First-principles data

Crystal	Space group	System	Theory	Remark	Result
SrSi$_7$P$_{10}$	P1, triclinic	interstitial P	r2SCAN with HSE06 band edges	further charges may be stable	zero phonon line (electron capture at charge +2) 1.07 eV; relaxation energy (electron capture at charge +2) 0.39 eV; mean phonon energy (electron capture at charge +2) 32 meV; lower bound on the Huang Rhys factor (electron capture at charge +2) 12.1; classical barrier to nonradiative capture (electron capture at charge +2) 0.30 eV; emission peak if radiative (electron capture at charge +2) 0.68 eV
AsPO$_4$	Cmcm, orthorhombic	-	DFT-PBEsol	doubtful: two programs disagree under PBEsol	lowest optical phonon at the zone centre (negative if imaginary) -33.81 cm⁻¹
HfTi2Pt4Sb4	I-42m	electrons	r2SCAN + spin-orbit coupling	The undoped crystal's own electrons and holes change the coefficient by 10 μV/K or more up to 10¹⁹ per cm³ at 900 K, and the second set's often at heavier doping and lower temperature too. Those values hang on the gap, and on giving electrons and holes the same relaxation time. HSE06 gives these bands a gap of 1.36 eV	highest power factor over relaxation time (with a coefficient of at least 100 microvolt per K, 300 K) 8.3 ×10¹⁰ W/(m K² s)
Ga$_4$As$_3$N	P-43m, cubic	at a temperature of 300 K	DFT-r2SCAN	-	cubic forces at classical thermal displacements percent of harmonic 16; four phonon percent of heat carrying phonons scattering 9; tunnelling percent of conductivity 1
Au$_4$RhSc	C2/m, monoclinic	-	DFT-r2SCAN	-	electrons per atom (filled shells, Sc 3d) 1.8; band centre from the Fermi level (filled shells, Sc 3d) -3.09 eV; electrons per atom (filled shells, Rh 4d) 8.6; band centre from the Fermi level (filled shells, Rh 4d) -1.81 eV; electrons per atom (filled shells, Au 5d) 9.7; band centre from the Fermi level (filled shells, Au 5d) -4.79 eV
MoSeS	P-6m2, hexagonal	interstitial Se, under the most favorable growth conditions for the defect	r2SCAN+rVV10 with HSE06 band edges	further charges may be stable	formation energy with Fermi level at valence band top (charge -1) 5.00 eV; formation energy with Fermi level at valence band top (charge -2) 6.36 eV
Rb2UF6	Immm	-	r2SCAN+U	-	magnetisation 0.14 T
Ni3OF5	Pmn21	-	r2SCAN+U	-	mean Bader basin volume (Ni) 8.6 Å³; mean Bader basin volume (O) 12.5 Å³; mean Bader basin volume (F) 12.2 Å³
Ca4BiSbO	I4mm	-	r2SCAN and r2SCAN+rVV10	signs depend on the cell's orientation	electrons' part of the Pockels coefficient (r13) 0.15 pm/V; electrons' part of the Pockels coefficient (r33) -0.13 pm/V; electrons' part of the Pockels coefficient (r51) 0.17 pm/V
TcSCl$_3$	P1, triclinic	-	r2SCAN+rVV10	-	volume 24.9 Å³/atom
CuV$_3$Hf$_2$	R-3m, rhombohedral	lattice fixed to that of Hf$_2$V$_3$Pt	HSEsol+SOC	-	computed band gap 0.00 eV
Ir$_2$Rh	P-3m1, trigonal	-	DFT-PBEsol	-	resistivity times mean free path, ρλ (in the basal plane) 3.759 10⁻¹⁶ Ω m²; resistivity times mean free path, ρλ (along c) 4.641 10⁻¹⁶ Ω m²
NpPbK$_2$Se$_4$	P2/m, monoclinic	-	r2SCAN+rVV10	-	computed band gap 0.80 eV
Ba$_2$S	P4/nmm, tetragonal	(110) surface	DFT-r2SCAN	-	work function 2.11 eV
PbPd$_3$Mn$_2$	Pmmm, orthorhombic	-	DFT-r2SCAN	-	density 10.50 g/cm³; cohesive energy 3.97 eV/atom; states at Fermi level 0.276 per eV per atom
Fe$_2$DySiC	Cmcm, orthorhombic	-	DFT-r2SCAN	-	states at the Fermi level per eV per atom of its element (Dy 5d) 0.27; states at the Fermi level per eV per atom of its element (Fe 3d) 0.52; states at the Fermi level per eV per atom of its element (Si 3p) 0.17; states at the Fermi level per eV per atom of its element (C 2p) 0.15
Hf$_3$GeC	Cmcm, orthorhombic	-	MACE-MPA-0 (machine-learned potential)	-	shear modulus (Hill average) 84.71 GPa; Young's modulus (Hill average) 216.9 GPa; Poisson's ratio (Hill average) 0.280; longitudinal speed of sound in a polycrystal 4.729 km/s; transverse speed of sound in a polycrystal 2.614 km/s; elastic Debye temperature 339.8 K
Sc$_6$TeSe$_2$S$_3$	C2/m, monoclinic	-	DFT-r2SCAN	-	electrons per atom (filled shells, Se 4p) 4.8; band centre from the Fermi level (filled shells, Se 4p) -4.66 eV; electrons per atom (filled shells, S 3p) 4.7; band centre from the Fermi level (filled shells, S 3p) -5.85 eV
GaLa$_5$Se$_4$	I4/m, tetragonal	-	r2SCAN+rVV10	-	elastic constant (C16) 24.9 GPa
Ir2NiSi6	P-3m1	-	DFT-r2SCAN	-	resistivity at 300 K 18.0 μΩ cm
Al$_7$Pd$_{16}$Zr$_6$	Fm-3m, cubic	-	DFT-r2SCAN	-	reflectance (450 nm) 55 %; reflectance (550 nm) 56 %; reflectance (633 nm) 57 %; reflectance (650 nm) 57 %
Mn$_2$SiF$_8$	C2/m, monoclinic	-	r2SCAN+U	-	magnetic moment 0.00 μB/atom
Pd$_2$CaF$_8$	C2/m, monoclinic	-	DFT-r2SCAN	-	distance to the next valence band of its spin 0.00 eV
IrCsTe$_2$	R3m, rhombohedral	-	r2SCAN+rVV10	-	electron density of states mass 1.2 m_e; effective density of conduction states at 300 K 3.4e+19 per cm³; distance to the next conduction band 0.68 eV; hole mass 1.2 m_e; hole density of states mass 5.5 m_e; effective density of valence states at 300 K 3.3e+20 per cm³